Calculated properties

BaSr2Mg2 (Cmcm); r2SCAN meta-GGA; Ba 5p PDOS per atom integrated over occupied states: 6.0; normalized first moment of the occupied Ba 5p projected density of states about E$_F$: -14.30 eV